First-principles data

r2SCAN predicts that monoclinic Ba2N2F (C2/c) (T/K = 300) has an upper cut-off frequency enclosing 50% of the integrated spectral thermal conductivity κ(ω) for 100 nm grains of 54 cm-1.